DFT results

[r²SCAN] IrSn2 on ZnO(000-1): interfacial energy γ = 1.26 J/m^2
[r²SCAN] V2B3/gallium phosphide (110): interfacial energy γ = 1.81 J/m^2
[r²SCAN] Cr3Ge/Ga2AsSb(110): interfacial energy γ = 1.78 J/m^2
[r²SCAN] lanthanum monosulfide/gallium phosphide (001): interfacial energy γ = 0.60 J/m^2
[r²SCAN] LaB6 on ZnO(10-10): interfacial energy γ = -0.72 J/m^2
[r²SCAN] Ti2Pd3/α-Ga2O3(0001): interfacial energy γ = -3.55 J/m^2
[r²SCAN] YPt3/3C-SiC(110): interfacial energy γ = 1.40 J/m^2
[r²SCAN] Tb on ZnTe(001): interfacial energy γ = -2.04 J/m^2
[r²SCAN] ZrH on β-Ga2O3(100): interfacial energy γ = -4.15 J/m^2
[r²SCAN] Hf3Si2/indium phosphide (110): interfacial energy γ = 0.46 J/m^2
[r²SCAN] Pd3Sn on AlP(110): interfacial energy γ = 0.51 J/m^2
[r²SCAN] TiGa3/diamond(110): interfacial energy γ = 3.41 J/m^2